When Cu2MgSnSe4 (P-42m) is calculated with DFT (r2SCAN) (remark: without LO-TO splitting), the highest zone-center phonon frequency is 305 cm-1. When BaO (No. 176) is calculated with r²SCAN + spin-orbit coupling, the valence spin splitting is 0.00 meV, the valence spin splitting coefficient α is 0.00 eV Å, the conduction spin splitting is 0.00 meV and the conduction spin splitting coefficient α is 0.00 eV Å. We ran hybrid DFT (HSE06) on RbMgSbS3 (No. 11) and found that its calculated band gap is 2.39 eV. We ran r²SCAN+rVV10 on NaLiAs2S4 (No. 1) and found that its formation energy is -0.71 eV/atom. We ran G0W0 with spin-orbit coupling on Mg3CdS4 (No. 215) and found that its calculated band gap is 4.53 eV. We ran DFT (r2SCAN) on monoclinic Ba2MgSi2O7 (remark: without LO-TO splitting) and found that its highest zone-center phonon frequency is 978 cm-1. When Mo2Ru5AlB2 (No. 127) is calculated with DFT (r2SCAN), the elastic constant (C11) is 518 GPa, the elastic constant (C12) is 185 GPa, the elastic constant (C13) is 160 GPa, the elastic constant (C33) is 592 GPa, the elastic constant (C44) is 195 GPa and the elastic constant (C66) is 181 GPa. We ran r²SCAN+rVV10 with HSE06 band edges on a Va_Al center in wurtzite AlSb (under the most favorable growth conditions for the defect) and found that its formation energy with Fermi level in mid gap is 1.84 eV. We ran DFT (r2SCAN) on CuAl (No. 12) and found that its highest phonon energy is 48 meV. When Tl9ThTe6 (No. 87) is calculated with r²SCAN+rVV10, the states at the Fermi level per eV per atom of its element (Tl 6s) is 0.032, the states at the Fermi level per eV per atom of its element (Tl 6p) is 0.44, the states at the Fermi level per eV per atom of its element (Th 6d) is 1.05, the states at the Fermi level per eV per atom of its element (Th 5f) is 0.23, the states at the Fermi level per eV per atom of its element (Te 5s) is 0.061 and the states at the Fermi level per eV per atom of its element (Te 5p) is 0.079. We ran DFT (r2SCAN) on the (100) CaGa4O7 surface (No. 15) (top layer a half layer of CaO, then 2 O, from the bulk band edges) and found that its surface electron affinity is 3.06 eV. We ran DFT (r2SCAN) on Fe5Co3 (No. 229) and found that its net magnetic moment is 2.38 μB/atom. We ran DFT (r2SCAN) on Cr12BP3 (No. 1) and found that its mean Bader charge (Cr) is 0.50 e, its mean Bader charge (B) is -1.37 e and its mean Bader charge (P) is -1.52 e. We ran r²SCAN+rVV10 on RbAu4Bi4 (P42/nmc) and found that its formation energy is -0.12 eV/atom. When 2H-GaSb is calculated with Meep, on r²SCAN with the gap of HSE06, the wire-grid extinction ratio at 365 nm is 52.0 dB and the wire-grid transmittance at 365 nm is 53 %. When Ta2Fe3Si (No. 194) is calculated with DFT (r2SCAN), the permittivity at 633 nm (ε1) is 0.36 and the permittivity at 633 nm (ε2) is 25. We ran SevenNet-l3i5 (machine-learned potential) on Sr2RhZn (Amm2) and found that its shear modulus (Hill average) is 14.03 GPa, its Young's modulus (Hill average) is 37.51 GPa, its energy relative to the R3m structure is 138.4 meV/atom, its Poisson's ratio (Hill average) is 0.336, its longitudinal speed of sound in a polycrystal is 3.339 km/s and its transverse speed of sound in a polycrystal is 1.659 km/s. When Mg3Au4Zn (No. 123) is calculated with hybrid DFT (HSE06), the density of states within about 0.2 eV of the Fermi level is 0.234 states/eV per atom. When ZrCu2Zn (No. 225) is calculated with DFT (r2SCAN), the superconducting temperature at other mu star (0.10) is 0.16 K and the superconducting temperature at other mu star (0.16) is 0.00 K. We ran r²SCAN+DMFT at 600 K with a fixed double counting on L12 CrPt3 (No. 221) and found that its magnetic ions' share of the states at the poorer edge of the gap by DMFT, taken as 0 if there is no gap or a wide band sets it is 0.00 %. When Sc7BiTe2Se2 (No. 1) (pair in the far arrangement) is calculated with HISS, the density of states within about 0.4 eV of the Fermi level is 0.580 states/eV per atom. When LiAg2PSe4 (No. 82) is calculated with r²SCAN shifted to the HSE06 gap, the refractive index at long wavelengths is 2.58, the electronic permittivity is 6.66, the refractive index at 589 nm is 2.97, the birefringence at long wavelengths is 0.050, the birefringence at 589 nm is 0.002 and the onset of direct absorption at 1 per μm is 2.22 eV. We ran r²SCAN+U+rVV10 on Sr2CuCl6 (No. 14) and found that its volume is 24.3 Å³/atom. We ran DFT (r2SCAN) on SrAg2TiF8 (P2/m) and found that its formation energy is -2.95 eV/atom.